DFT results

Q: What does r²SCAN give for the (110) surface of AgCu4 in P4/nmm (7.6 Å film) (remark: doubtful: this method may have relaxed the cell to another structure than the given one)?
A: The E$_{vac}$ − E$_{F}$ is 4.60 eV.

Task: estimate the r²SCAN result for spinel-type Fe$_{2}$AlO$_{4}$(1 1 1) (Al termination above 4 O).
Answer: E$_{vac}$ − E$_{F}$ 4.57 eV

Q: What does r²SCAN give for Ni$_{3}$Sn(1 0 0) in I4/mmm (5.6 Å film)?
A: The E$_{vac}$ − E$_{F}$ is 4.61 eV.

Task: estimate the r²SCAN result for Rh$_{4}$Zn$_{2}$AlSn(0 0 1) in P4/mmm (half a plane of ZnSn termination above 2 Rh).
Answer: E$_{vac}$ − E$_{F}$ 4.40 eV